Computed values

According to DFT-HSE06, a random substitutional alloy of Mg0.375Zn0.625Se in P6_3mc, #186 has a computed band-gap energy of 2.88 eV.